Simulation summary

[LDA] AuK (No. 225): cell volume (Z = 4) = 259.9 Å³
[r2SCAN] Ga2AuMg8 (No. 71): cell volume (22 atoms) = 434.9 Å³, volume per atom = 19.77 Å³
[r2SCAN] YCu2Si (Cmcm): cell volume = 268.8 Å³, number of atoms in the cell = 16, volume per atom = 16.80 Å³
[HSE06] Zn2CdMgS3Se (No. 8): cell volume = 364.0 Å³, number of formula units Z = 2, volume per atom = 22.75 Å³
[r2SCAN] Cs2SiF6 (No. 225): cell volume = 701.6 Å³, number of formula units Z = 4
[rev-vdW-DF2] Hg3SSeTe (No. 44): cell volume (12 atoms) = 374.2 Å³, volume per atom = 31.19 Å³
[r2SCAN] Ni3Hg5O8 (No. 166): cell volume (hexagonal axes) = 666.7 Å³, number of atoms in the cell = 48
[HSE06+D3] CH4 (No. 217) (remark: doubtful: two programs disagree under rev-vdW-DF2): cell volume = 93.73 Å³, number of atoms in the cell = 10, volume per atom = 9.373 Å³